tetragonal FeNb2PtSn2 (space group I-42d, no. 122) | r²SCAN+SOC (remark: The undoped crystal's own electrons and holes change the coefficient by 10 μV/K or more up to 10¹⁸ per cm³ at 600 K and up to 10¹⁹ at 900 K, and the second set's often at heavier doping and lower temperature too. Those values, of which some even have their sign reversed, hang on the gap, and on giving electrons and holes the same relaxation time. HSE06 gives these bands a gap of 1.08 eV) | undoped conductivity over relaxation time (a, 600 K): 0.022 ×10¹⁸ per Ω m s | undoped conductivity over relaxation time (a, 900 K): 0.34 ×10¹⁸ per Ω m s | undoped conductivity over relaxation time (c, 600 K): 0.017 ×10¹⁸ per Ω m s | undoped conductivity over relaxation time (c, 900 K): 0.24 ×10¹⁸ per Ω m s
cubic Cs2GaH6K (space group Fm-3m, no. 225) | DFT (r2SCAN) | distance to the next valence band: 0.00 eV
orthorhombic AgSSeY (space group Cmm2, no. 35) | DFT (r2SCAN) | isochoric specific heat at 298 K: 0.309 J/(g K)
rhombohedral Mg2Ni8PdPr(01-12) surface (space group R-3m, no. 166) | DFT (r2SCAN) | surface energy: 1.80 J/m2
monoclinic Hf2S4Se2Ta (space group C2/m, no. 12) | DFT (LDA) (remark: doubtful: it includes the strain energy of another functional's geometry) | energy of formation: -1.43 eV/atom
tetragonal CsH8Pd2Rb3 (space group P-4, no. 81), external pressure of 1 GPa | HSE06+BSE | energy of the lowest bright exciton: 3.194 eV
Y4Rh7Ge6 (space group Im-3m) | DFT (r2SCAN) | electrons per atom (filled shells, Ge 4p): 2.8 | band centre from the Fermi level (filled shells, Ge 4p): -3.23 eV
P213 RuSi(110) on F-43m BP(110) | r²SCAN+rVV10 | work of separation: 2.53 J/m² | shortest distance across: 1.99 Å | interface dipole: 0.32 eV
monoclinic AgBr6KY (space group C2, no. 5) | r²SCAN+rVV10 | hole mass (along b): 3.2 m_e | hole mass (at 12° from the normal to the ab plane): 14 m_e | hole mass (at 12° from a): 39 m_e
orthorhombic AsHHgO5Zn (space group Pnma, no. 62) | hybrid DFT (HSE06) | calculated least direct gap: 3.41 eV | calculated band gap with spin-orbit coupling: 3.30 eV | calculated least direct gap with spin-orbit coupling: 3.39 eV
ScPuCl5 (space group C2/c) | r²SCAN+rVV10 shifted to the HSE06 gap | calculated onset above band gap: 0.00 eV | onset of direct absorption at 10 per μm: 0.79 eV | direct absorption at 589 nm: 3.0 per μm | efficiency of an ideal solar cell 0.5 μm thick by direct absorption: 21.8 %
ZnAl2Se4 (space group I4122) | DFT (r2SCAN) | calculated least direct gap: 2.66 eV; vs experiment: ZnAl2Se4 (I-4): band gap = 3.5 eV (single crystal, 298 K)